First-principles data

HfGeO4 in P-4m2 by MACE-MPA-0 (machine-learned potential) -> volume of the conventional unit cell (Z = 1) 64.71 Å³
YAlO3 in Pnma by rMS-RPBEl -> volume of the conventional unit cell (Z = 4) 208.8 Å³, volume per atom 10.44 Å³
MgSc2S4 in R-3m by rev-vdW-DF2 -> volume of the conventional unit cell (hexagonal axes) 492.3 Å³, number of formula units Z 3, volume per atom 23.44 Å³
Cs$_2$LiGaF$_6$ in P$\bar{3}$m1, no. 164 by r²SCAN -> volume of the conventional unit cell 169.7 Å³, number of formula units Z 1